crystal; space group; functional; result
ZrTl2F6; #136; DFT (r2SCAN); "average Bader charge of Tl 0.91 e; average Bader charge of Zr 2.87 e; average Bader charge of F -0.78 e"
TlCuPu2Se4; Cmcm; r2SCAN+rVV10; "average Bader charge of Tl 0.62 e; average Bader charge of Cu 0.34 e; average Bader charge of Pu 1.70 e; average Bader charge of Se -1.09 e"
C18H22CuN4O8S2; #2; r2SCAN+rVV10; "average Bader charge of N -1.15 e; average Bader charge of H 0.21 e; average Bader charge of Cu 1.04 e; average Bader charge of C 0.16 e; average Bader charge of O -1.35 e; average Bader charge of S 3.40 e"
V2O2CN2; #164; DFT (r2SCAN); "average Bader charge of V 1.90 e; average Bader charge of C 1.79 e; average Bader charge of O -1.19 e; average Bader charge of N -1.60 e"
Zn2Ir4FeTi; #123; DFT (r2SCAN); "average Bader charge of Ti 1.63 e; average Bader charge of Fe 0.87 e; average Bader charge of Ir -0.90 e; average Bader charge of Zn 0.55 e"
Cs2AcNp3O12; C2/m; r2SCAN+U; "average Bader charge of Cs 0.90 e; average Bader charge of Ac 2.36 e; average Bader charge of Np 2.88 e; average Bader charge of O -1.07 e"
AlCuCoV; #216; DFT (r2SCAN); "average Bader charge of V 0.99 e; average Bader charge of Co -1.59 e; average Bader charge of Cu -1.10 e; average Bader charge of Al 1.70 e"
Co2Ho3Ge4; #12; DFT (r2SCAN); "average Bader charge of Ho 1.53 e; average Bader charge of Co -0.37 e; average Bader charge of Ge -0.96 e"
MgLiFrS2; #119; r2SCAN+rVV10; "average Bader charge of Fr 0.81 e; average Bader charge of Li 0.87 e; average Bader charge of Mg 1.66 e; average Bader charge of S -1.67 e"
Pd3CaP; #41; DFT (r2SCAN); "average Bader charge of Ca 1.46 e; average Bader charge of Pd -0.40 e; average Bader charge of P -0.27 e"
NH4MoO6I; #33; r2SCAN+U; "average Bader charge of N -1.17 e; average Bader charge of H 0.51 e; average Bader charge of Mo 2.85 e; average Bader charge of I 2.72 e; average Bader charge of O -1.07 e"
URb2Cs3O6; #12; DFT (r2SCAN); "average Bader charge of Cs 0.82 e; average Bader charge of Rb 0.84 e; average Bader charge of U 2.91 e; average Bader charge of O -1.18 e"
Pd6As2Se; C2/m; DFT (r2SCAN); "average Bader charge of Pd -0.01 e; average Bader charge of As 0.20 e; average Bader charge of Se -0.31 e"
C11H9F3RuS; #2; r2SCAN+rVV10; "average Bader charge of Ru 0.66 e; average Bader charge of C 0.03 e; average Bader charge of H 0.09 e; average Bader charge of S 0.21 e; average Bader charge of F -0.68 e"
TaPd8Al2; Immm; DFT (r2SCAN); "average Bader charge of Ta 1.62 e; average Bader charge of Pd -0.68 e; average Bader charge of Al 1.89 e"
Sc3TlCs2F12; #166; DFT (r2SCAN); "average Bader charge of Cs 0.94 e; average Bader charge of Tl 0.89 e; average Bader charge of Sc 2.25 e; average Bader charge of F -0.79 e"
InNi16Ca2; #160; DFT (r2SCAN); "average Bader charge of Ca 1.36 e; average Bader charge of Ni -0.20 e; average Bader charge of In 0.54 e"
YbSeO4; Cmcm; DFT (r2SCAN); "average Bader charge of Yb 1.83 e; average Bader charge of Se 2.79 e; average Bader charge of O -1.15 e"
CaSe2; #205; r2SCAN+rVV10; "average Bader charge of Ca 1.51 e; average Bader charge of Se -0.75 e"
RbBaFe2Cl8; C2/m; r2SCAN+U+rVV10; "average Bader charge of Rb 0.89 e; average Bader charge of Ba 1.66 e; average Bader charge of Fe 1.49 e; average Bader charge of Cl -0.69 e"
SnSc2; #62; DFT (r2SCAN); "average Bader charge of Sc 1.15 e; average Bader charge of Sn -2.31 e"
RhHf3N; #63; DFT (r2SCAN); "average Bader charge of Hf 1.45 e; average Bader charge of Rh -2.35 e; average Bader charge of N -1.99 e"
As2Te2Se; R-3m; r2SCAN+rVV10; "average Bader charge of As 0.34 e; average Bader charge of Te -0.10 e; average Bader charge of Se -0.49 e"
potassium pentafluorobismuthate(III) (K2BiF5); #62; DFT (r2SCAN); "average Bader charge of K 0.90 e; average Bader charge of Bi 2.22 e; average Bader charge of F -0.80 e"